Task: estimate the r²SCAN, harmonic result for Pd14AgSb (space group I4/mmm).
Answer: ratio of the lowest phonon gap's upper edge to its lower (1 if there is no gap) by r2SCAN 1, zero-point energy by r2SCAN 25.4 meV per atom and vibrational entropy at 298 K by r2SCAN 598 J/(mol K)

Q: What does r²SCAN, harmonic give for A-site-ordered perovskite Cu3O12Ru4Sr?
A: The ratio of the lowest phonon gap's upper edge to its lower (1 if there is no gap) by r2SCAN is 1.05, the zero-point energy by r2SCAN is 65.5 meV per atom and the vibrational entropy at 298 K by r2SCAN is 362 J/(mol K).